Calculated properties

Na₂O₂ [P6̄2m, #189] by r2SCAN -> powder d_eff 0.22 pm/V, maximum SHG coefficient d for parallel pump and harmonic polarizations 0.32 pm/V, Miller coefficient 0.087 pm/V
K2SrP4O12 [I-4] by r2SCAN -> powder d_eff 0.19 pm/V, maximum SHG coefficient d for parallel pump and harmonic polarizations 0.26 pm/V, Miller coefficient 0.079 pm/V
AlScBa₂O₅ [Cm, #8] by r2SCAN -> powder d_eff 1.43 pm/V, maximum SHG coefficient d for parallel pump and harmonic polarizations 2.27 pm/V, Miller coefficient 0.071 pm/V
CuGeON [Pmc2₁, #26] by r2SCAN -> powder d_eff 3.96 pm/V, maximum SHG coefficient d for parallel pump and harmonic polarizations 8.19 pm/V, Miller coefficient 0.056 pm/V